Simulation summary

CaMg<sub>7</sub>Al<sub>5</sub> (Imm2) by DFT (r2SCAN) (remark: metallic, and in good metals electrons carry most of the heat) => ratio of bulk modulus to shear modulus 1.71, compressional wave velocity 6.59 km s⁻¹, transverse speed of sound 3.77 km s⁻¹, mean acoustic wave velocity 4.19 km s⁻¹, Debye temperature T<sub>D</sub> 453 K, glass limit of κ<sub>lat</sub> 1.0 W/m-K